{"formula": "CuAlMo2N4", "sg": "R-3m", "xc": "r2SCAN", "conventional cell volume (hexagonal axes, Z = 3) [Å³]": 240.2}
{"formula": "Na2KVF6", "sg": "Fm-3m", "xc": "PBEsol", "volume of the unit cell (40 atoms) [Å³]": 655.9}
{"formula": "titanium trisulfide (TiS3)", "sg": "Cmcm, orthorhombic", "xc": "GFN1-xTB (tight binding)", "remark": "doubtful: it relaxed to a cell whose proportions differ from the given one's by over 8%", "volume of the conventional unit cell (Z = 4) [Å³]": 259.4, "volume per atom [Å³]": 16.21}
{"formula": "Nb2NS2", "sg": "P-3m1, trigonal", "xc": "optB86b-vdW", "volume of the unit cell (Z = 1) [Å³]": 79.60, "volume per atom [Å³]": 15.92}